Calculated properties

We ran PBEsol on LaZr3N4 [Cmmm, No. 65] and found that its room-temperature resistivity is 18.4 micro-ohm cm.